Simulation summary

Cu2Ca3O5 in No. 71 by r2SCAN meta-GGA → formation energy per atom -2.3 eV/atom